Simulation summary

Formula  Space group  Case  Functional  Result
Hg4SeS3  Cmmm  -  SevenNet-0 (machine-learned potential)  min. optical phonon freq. at Γ (imag. as negative) -152.4 cm-1
orthorhombic CaIrO3 (calcium iridate)  #63  -  r²SCAN+D3  c33 371 GPa; c44 71.0 GPa; c66 84.5 GPa
orthorhombic YFeO3 (100) on a rhombohedral ZnTiO3 (10-14) substrate  -  -  r²SCAN+rVV10  work per unit area to separate the interface into two free surfaces 1.98 J m-2; shortest film–substrate distance 1.96 angstrom; interface dipole potential step ΔV -0.78 eV
Rb2CrCl2Br2  I4/mmm  on the lattice of Rb2MgCl2Br2  GGA-PBEsol  electronic density of states near the Fermi level (within about 0.2 eV) 0.145 states/eV per atom; spin polarization P close to the Fermi level 100 %; highest spin moment of any atom 3.641 μB
orthorhombic Li2BeCl4  #62  -  r²SCAN  electron polaron coupling constant α 2.86; electron polaron stabilization energy 140 meV; polaron-renormalized electron effective mass 0.90 m_0; Fröhlich coupling constant α for holes 5.67; mean polar LO phonon energy 47 meV
monoclinic Ca2CoAu3  #12  -  r²SCAN  electronic density of states near the Fermi level (within about 0.4 eV) 0.498 states/eV per atom; Hill shear modulus 31.03 GPa; E_VRH 82.89 GPa; max. Γ phonon freq. (computed cell) 218.9 cm-1; highest spin moment of any atom 1.950 μB; polycrystalline Poisson's ratio ν (Hill average) 0.336
tetragonal AgVF6  #132  -  r²SCAN  slope of E_g versus pressure -66.7 meV/GPa; computed volume deformation potential of the band gap a_V 2.95 eV; computed change in the smallest direct energy gap per unit volumetric strain 2.95 eV; bulk modulus B 44.3 GPa
rhombohedral PdPt2As2  #166  -  r²SCAN  electronic density of states near the Fermi level (within about 0.2 eV) 0.395 states/eV per atom
TaFe4  I4/m  -  r²SCAN  ħω_p (intraband, unscreened) 4.75 eV; lowest-energy plasmon 9.95 eV; percentage of solar radiation absorbed by an opaque slab 42 %; daylight transmission at 10 nm thickness 19 %; bandwidth of hyperbolic dispersion 0.00 eV; average imaginary part of the interband relative permittivity (800–2500 nm) 32
orthorhombic YRhAl  #62  -  r²SCAN  bandwidth of hyperbolic dispersion 0.00 eV; average imaginary part of the interband relative permittivity (800–2500 nm) 45
monoclinic Zr11SnN16  #6  -  r²SCAN  shear modulus 96 GPa; Young modulus 248 GPa
monoclinic Ca2LaSbO6  #7  -  r²SCAN  electron effective mass along the b axis 0.62 m_0; electron effective mass along [100] 0.65 m_0; effective electron mass along c* 0.68 m_0
BaTeSe  Imm2  holes  HSE06 with spin–orbit coupling  thermoelectric power (TEP) at 600 K with doping of 1e+18 per cubic centimetre -8 μV K⁻¹; thermoelectric power (TEP) at 600 K with doping of 1e+19 per cubic centimetre -8 μV K⁻¹; thermoelectric power (TEP) at 600 K with doping of 1e+20 per cubic centimetre -9 μV K⁻¹; thermoelectric power (TEP) at 600 K with doping of 1e+21 per cubic centimetre -26 μV K⁻¹
Cs2PbCl2At2  I4/mmm  -  DFT-LDA  average electron effective mass 0.26 m_0
film of Cd on AlSb (110)  -  -  r²SCAN  interface energy 0.51 J m-2
tetragonal Sr4SnTe5  #139  -  GW (G0W0@r²SCAN)  computed minimum direct energy gap 1.40 eV; renormalisation factor Z at the valence-band maximum 0.76; QP renormalization factor Z_CBM 0.77; bandgap calculated with spin–orbit coupling (SOC) 1.26 eV; computed direct gap E_g,dir with spin-orbit coupling included 1.26 eV
orthorhombic C10H8CdN6S2  #64  -  r²SCAN+rVV10  CB effective mass m_n* within the layers 1.8 m_0; density of states effective mass for electrons 4.3 m_0; effective conduction band density of states (300 K) 2.2e+20 cm⁻³; gap to the next-higher conduction band 0.03 eV; m_h* 4.6 m_0; m_h* (∥ layers) 3.9 m_0
Ni3AsSe  Pmc21  -  r²SCAN  ρλ product along the least favorable axis 30.4 ×10⁻¹⁶ Ω m²
monoclinic K5Bi2F12  #12  -  r²SCAN  saturation magnetization 0.029 T; degree of spin polarisation at the Fermi energy -17 %
orthorhombic Ca2Co2Ir3B4  #69  -  r²SCAN  ε_2^inter(3 eV) 12; ε_2^inter(5 eV) 6.8
Rh2CuSb  Fm-3m  -  r²SCAN  Rh 4d partial density of states at the Fermi level per eV per Rh atom 0.90; Cu 3d partial density of states at the Fermi level per eV per Cu atom 0.094; Sb 5s partial density of states at the Fermi level per eV per Sb atom 0.055; Sb 5p partial density of states at the Fermi level per eV per Sb atom 0.44
triclinic Tl15Sr16AuBr32Cl16  #1  -  HSE  computed energy gap 4.41 eV
tetragonal Mg2Y2AgAu3  #107  -  PET-MAD-S 1.6 (machine-learned potential)  E_f -0.64 eV/atom
SrMgVF6  P-31c  -  r²SCAN+U  slope of E_g versus pressure 29.2 meV/GPa; computed volume deformation potential of the band gap a_V -2.09 eV; computed change in the smallest direct energy gap per unit volumetric strain -2.09 eV; normalized volume derivative of the magnetic moment, (V/M)(dM/dV) 0.01; bulk modulus B 71.4 GPa